First-principles data

compound & space group & theory & ΔE$_{f}$ [eV/atom] \\
\hline
Sc$_{4}$CSe$_{3}$ & Cmmm & HSE & -1.59 \\
CaMnP₂O₇ & P2₁/c, monoclinic & r2SCAN+U & -2.77 \\
CdAlBiTe (cadmium aluminum bismuth telluride) & R3m & GGA-PBEsol & -0.14 \\
Sr3MgN & Pm-3m & PET-MAD-S 1.6 (machine-learned potential) & -0.37 \\